With PET-OMat-S (machine-learned potential), we obtain for Fe5S6 [P-31c] a volume of the conventional unit cell (Z = 2) of 291.3 Å³.
Calculations on Li2TaSbO6 [P4/m] with PET-OMat-S (machine-learned potential) yield a unit cell volume (10 atoms) of 115.3 Å³.
Calculations on EuPb3 [P4/mmm] with MACE-MPA-0 (machine-learned potential) yield a conventional cell volume of 122.4 Å³, a number of atoms in the cell of 4 and a volume per atom of 30.61 Å³.
With PBEsol, we obtain for RuNi2Al3 [P-3m1, trigonal] a volume of the unit cell of 73.56 Å³ and a number of formula units Z of 1.
With MACE-MPA-0 (machine-learned potential), we obtain for La4Pt4Bi3Sb [Imm2, orthorhombic] a conventional cell volume (Z = 2) of 645.2 Å³.
With r²SCAN+U, we obtain for NiTi2O5 [Cmcm, orthorhombic] a cell volume V of 362.9 Å³ and a number of formula units Z of 4.
Calculations on Pt4Rh6LiAu [I4/mmm, tetragonal] with HSE12s yield a cell volume V of 339.7 Å³ and a number of atoms in the cell of 24.
With PET-MAD-S 1.6 (machine-learned potential), we obtain for CsBrF2 [Pnnm] a volume of the conventional unit cell (8 atoms) of 223.3 Å³.
Calculations on KNaLiAlH6 [F-43m, cubic] with r²SCAN+D3(BJ)-ATM yield a unit cell volume of 420.5 Å³ and a number of atoms in the cell of 40.
With MACE-MPA-0 (machine-learned potential), we obtain for silver metaniobate (AgNbO3) [R3c, rhombohedral] a unit cell volume (hexagonal axes) of 385.8 Å³ and a number of formula units Z of 6.
With revTPSS, we obtain for α-cobalt metal [P63/mmc, hexagonal] a unit cell volume (2 atoms) of 20.80 Å³.
Calculations on Ag5Pd2In5(SO4)12 [P2/m, monoclinic] with HSE06 yield a unit-cell volume of 991.4 Å³ and a number of atoms in the cell of 72.